TaNb2Mn in P4/mmm / r²SCAN / permittivity at 633 nm (ε1) -6.5 / permittivity at 633 nm (ε2) 22
YFe3Ge2 in C2/m / r²SCAN / volume 15.9 Å³/atom
CsFeI3 in P63/mmc, nonmagnetic calculation / r²SCAN / volume 37.2 Å³/atom
YMgInS4 in Imma, Mg vacancy / DD-RSH-CAM (remark: further charges may be stable) / transition level above valence band (+4/+2) 0.37 eV / transition level below conduction band (+4/+2) 1.85 eV / transition level above valence band (+2/0) 0.97 eV / transition level below conduction band (+2/0) 1.24 eV / transition level above valence band (0/-2) 1.72 eV / transition level below conduction band (0/-2) 0.50 eV
a-TaHfOx (Ta:Hf = 71:29) / r2SCAN+rVV10 (remark: a learned potential made the glass) / harmonic heat capacity (500 K) 0.338 J/(g K) / harmonic heat capacity (600 K) 0.351 J/(g K)
Ca0.625Sr0.375V4O9 in P4/n, random alloy / HSE / calculated band gap 3.98 eV
Rb2Ce2PuS6 in C2/m / r2SCAN+rVV10 / field gradient Vzz (Rb) -4.71 ×10²¹ V/m² / field gradient's asymmetry (Rb) 0.01 / quadrupole coupling size (Rb) 15.2 MHz / highest NQR line (Rb) 7.61 MHz
HfTaNbC2 in Imm2, +2% biaxial strain in the (001) plane / GGA-PBEsol (remark: without LO-TO splitting) / highest zone-center phonon 645 cm-1
S2BrCl in P1 / r2SCAN+rVV10 / hole mass (at 14° from [1−11]) 1.6 m_e / hole mass (at 7° from [110]) 4.2 m_e / hole mass (at 24° from [1−1−1]) 9.7 m_e
MgBe3S2Te2 in R3m / PET-OMAD-S (machine-learned potential) / lowest optical phonon at the zone centre (negative if imaginary) 33.98 cm⁻¹
Mg3SSe2 in P3m1 / PET-OMAD-S (machine-learned potential) (remark: without LO-TO splitting) / highest zone-center phonon 361 cm-1
Ag4PaSb3O12 in R3m / r²SCAN / volume 14.6 Å³/atom
Ti2AgIn3 in P4/mmm / r²SCAN / log moment slope with log volume 11.8 / hydrostatic bulk modulus 87.3 GPa
SrBe2N2 in I4/mcm / r2SCAN, Reuss's bound at 300 K / Reuss bulk modulus at 300 K by r2SCAN 92.8 GPa
Pnna BiTaO4(010) on Pnma LaBO3(011) / r2SCAN+rVV10 with HSE06 band edges / valence offset (film less substrate) 0.691 eV / conduction offset (film less substrate) -1.83 eV
huntite-type yttrium gallium borate / r²SCAN / volume 9.6 Å³/atom
Ge3Si in C2, neutral Ge vacancy (site 3 of 5), 24-atom cell / r²SCAN / mean outward shift of the defect site's first shell of neighbours 0.222 Å / largest shift of a host atom 0.908 Å
Rh2Si(210) in Pnma / r²SCAN / work function 4.88 eV
CoPtCu6 in P-6m2 / r²SCAN / elastic constant C13 108.6 GPa / elastic constant C33 286.9 GPa / elastic constant C44 42.84 GPa / largest spin moment on one atom 1.950 μB / Poisson's ratio (Hill average) 0.365 / longitudinal speed of sound in a polycrystal 4.710 km/s
La4B6O15 in C2/c / r²SCAN / mean Bader charge (La) 2.24 e / mean Bader charge (B) 2.43 e / mean Bader charge (O) -1.57 e
RbLi2TeCl in I4mm / r2SCAN+rVV10 / energy above hull 68 meV/atom / cohesive energy 3.13 eV/atom / density 3.22 g/cm³ / formation energy with spin-orbit coupling -1.548 eV/atom
Rb2AgICl4 in C2/c / r2SCAN+rVV10 / field gradient Vzz (Ag) -17.4 ×10²¹ V/m² / field gradient's asymmetry (Ag) 0.08 / field gradient Vzz (I) 191 ×10²¹ V/m² / field gradient's asymmetry (I) 0.02 / quadrupole coupling size (I) 3174 MHz / highest NQR line (I) 952 MHz
BiPd6O8 in Fm-3m / r²SCAN / bulk modulus 155 GPa
C2H6PONSCl2 in P-1 / r2SCAN+rVV10 / nearest neighbours (C–H) 1.09 Å / nearest neighbours (O–S) 1.45 Å / nearest neighbours (N–S) 1.55 Å / nearest neighbours (P–N) 1.62 Å / nearest neighbours (P–Cl) 2.14 Å
TiCo4Ga in F-43m / r²SCAN / mean Bader basin volume (Ti) 10.1 Å³ / mean Bader basin volume (Co) 12.4 Å³ / mean Bader basin volume (Ga) 14.3 Å³
Ge3Si2 in C2/c, Ga-for-Ge substitution (site 1 of 3), 1/18 substitution / vdW-DF3-opt2 (remark: doubtful: it includes the strain energy of another functional's geometry) / substitution energy 0.36 eV
In2SnTe in I-42d / r2SCAN+rVV10 / electron density of states mass 0.016 m_e / effective density of conduction states at 300 K 5e+16 per cm³ / distance to the next conduction band 1.30 eV / hole mass 0.47 m_e / hole density of states mass 1.1 m_e / effective density of valence states at 300 K 3e+19 per cm³
Ba2AlSbO6 in Fm-3m, holes / HSE06 with spin–orbit coupling / Seebeck coefficient at 900 K (doping 1e+18 per cm³) 847 μV/K / Seebeck coefficient at 900 K (doping 1e+19 per cm³) 648 μV/K / Seebeck coefficient at 900 K (doping 1e+20 per cm³) 450 μV/K / Seebeck coefficient at 900 K (doping 1e+21 per cm³) 255 μV/K
NaLiZnSnSe4 in Pc / LDA (remark: doubtful: it includes the strain energy of another functional's geometry) / formation energy -0.72 eV/atom
Ti3N2 in R-3c / r²SCAN / field gradient Vzz (Ti) 3.82 ×10²¹ V/m² / field gradient's asymmetry (Ti) 0.79 / quadrupole coupling size (Ti) 22.8 MHz / highest NQR line (Ti) 4.55 MHz / field gradient Vzz (N) -0.39 ×10²¹ V/m² / field gradient's asymmetry (N) 0.00
NbSe3 (niobium triselenide) in P21/m, T = 600 K / r2SCAN+rVV10 / frequency below which heat is carried (50%) 38 cm-1 / frequency below which heat is carried (90%) 139 cm-1
rock-salt CaTe in Fm-3m, (100) surface, ending in CaTe over CaTe / r2SCAN+rVV10 / tensile surface stress averaged over directions 0.8 N/m